First-principles data

Q: What does r2SCAN with HSE06 band edges give for Pd$_{i}$ in zinc-blende Ge$_{0.5}$Si$_{0.5}$ (in the growth regime where the defect forms most readily) (remark: further charges may be stable)?
A: The formation energy with Fermi level at valence band top (charge +2) is 2.33 eV, the formation energy with Fermi level at valence band top (charge +1) is 2.10 eV and the formation energy with Fermi level at valence band top (charge 0) is 1.98 eV.

Q: What does PBEsol give for ordered Hf$_{0.5}$Ti$_{1.5}$N (space group Imma, orthorhombic)?
A: The formation energy is -1.4 eV/atom.

Task: estimate the r2SCAN+rVV10 result for aluminum chloride oxide (AlOCl) (space group Pca2$_{1}$, orthorhombic).
Answer: electron effective mass 0.50 m_e

Task: estimate the r²SCAN result for Y$_{3}$Ag$_{3}$Ge$_{2}$Si (space group P-62m, hexagonal).
Answer: mean Bader charge (Y) 1.68 e, mean Bader charge (Ag) -0.48 e, mean Bader charge (Ge) -1.41 e and mean Bader charge (Si) -0.78 e

Task: estimate the r2SCAN+U result for Li$_{2}$AgUBr$_{8}$ (space group P-1, triclinic).
Answer: largest spin moment within a sphere 1.28 μB

Q: What does r²SCAN give for Y2BiF11 (space group Ibam)?
A: The nearest neighbours (Bi–F) is 2.10 Å and the nearest neighbours (Y–F) is 2.11 Å.

Q: What does r²SCAN give for Sr2CePtO6 (space group C2/m)?
A: The field gradient Vzz (Sr) is -4.08 ×10²¹ V/m², the field gradient's asymmetry (Sr) is 0.59, the quadrupole coupling size (Sr) is 30.1 MHz, the highest NQR line (Sr) is 4.87 MHz, the field gradient Vzz (Ce) is -3.55 ×10²¹ V/m² and the field gradient's asymmetry (Ce) is 0.40.

Task: estimate the r2SCAN+rVV10 result for GeSb$_{4}$S$_{7}$ (space group P2$_{1}$/m, monoclinic) (300 K).
Answer: cubic forces at classical thermal displacements percent of harmonic 17, four phonon percent of heat carrying phonons scattering 13 and tunnelling percent of conductivity 20

Task: estimate the r²SCAN result for TiVFeRu (space group P4mm).
Answer: states at the Fermi level per eV per atom of its element (Ti 3d) 0.54, states at the Fermi level per eV per atom of its element (V 3d) 1.02, states at the Fermi level per eV per atom of its element (Fe 3d) 0.52 and states at the Fermi level per eV per atom of its element (Ru 4d) 0.27

Q: What does PBEsol+DMFT give for Mn$_{Pt}$ in NiAs-type PtSn (space group P6$_{3}$/mmc, hexagonal) (dopant: Mn, 25%)?
A: The largest lasting moment of a d shell in the paramagnet is 3.282 μB and the largest instantaneous moment of a d shell is 3.469 μB.

Task: estimate the r2SCAN+rVV10 result for KTa$_{2}$Te$_{4}$ (space group Pmm2, orthorhombic).
Answer: calculated least direct gap 0.31 eV

Task: estimate the r²SCAN result for Zr$_{2}$Pt$_{7}$ (space group C2/m, monoclinic) (remark: doubtful: it includes the strain energy of another functional's geometry).
Answer: formation energy -0.8 eV/atom